- Rb: Sommerfeld coefficient (experimental) 2.58 mJ/(mol K²)
- Co2Sc (Fd-3m, MgCu2 type): Sommerfeld coefficient (experimental) 24.39 mJ/(mol K²)
- NbC0.83 (Nb6C5 superstructure, ordered): Sommerfeld coefficient (experimental) 2.82 mJ/(mol K²)
- Pd (Fm-3m, fcc, low temperature): Sommerfeld coefficient (experimental) 10 mJ/(mol K²)
- Ga (rough value): Sommerfeld coefficient (experimental) 0.628 mJ/(mol K²)
- TaNi2Al (Heusler): Sommerfeld coefficient (experimental) 10.008 mJ/(mol K²)
- Ti2SC (MAX phase): Sommerfeld coefficient (experimental) 3.8 mJ/(mol K²)
- La1.875Ba0.125Cu0.98Ni0.02O4 (residual linear term, nonsuperconducting, plateau value with Ni content): Sommerfeld coefficient (experimental) 6.503 mJ/(mol K²)
- Mo: Sommerfeld coefficient (experimental) 2 mJ/(mol K²)
- In: Sommerfeld coefficient (experimental) 1.84 mJ/(mol K²)
- Al: Sommerfeld coefficient (experimental) 1.3 mJ/(mol K²)
- Ce (α): Sommerfeld coefficient (experimental) 12.8 mJ/(mol K²)
- PuRhIn5: Sommerfeld coefficient (experimental) 350 mJ/(mol K²)
- Pt: Sommerfeld coefficient (experimental) 6.4 mJ/(mol K²)
- CeBe13 (from C/T vs T^2, 2.5-14 K): Sommerfeld coefficient (experimental) 155 mJ/(mol K²)
- C8K: Sommerfeld coefficient (experimental) 6.273 mJ/(mol K²)
- Zr: Sommerfeld coefficient (experimental) 2.8 mJ/(mol K²)
- Nb0.4Mo0.6 (bcc): Sommerfeld coefficient (experimental) 1.62 mJ/(mol K²)
- U3Cu3Sn4 (I-43d, polycrystal, Y3Au3Sb4 type, C/T extrapolated to 0 K including low-temperature upturn, antiferromagnetic state): Sommerfeld coefficient (experimental) 1140 mJ/(mol K²)
- YbAgGe (P-62m, ZrNiAl type, high-temperature linear coefficient, above magnetic order): Sommerfeld coefficient (experimental) 150 mJ/(mol K²)
- LiV2O4 (Fd-3m, spinel, low-temperature heavy-fermion state): Sommerfeld coefficient (experimental) 420 mJ/(mol K²)
- Tl (rough value): Sommerfeld coefficient (experimental) 1.46 mJ/(mol K²)
- CeCu2Si2 (I4/mmm, ThCr2Si2 type, approximate, heavy-fermion low-temperature value): Sommerfeld coefficient (experimental) 1000 mJ/(mol K²)
- Cu: Sommerfeld coefficient (experimental) 0.745 mJ/(mol K²)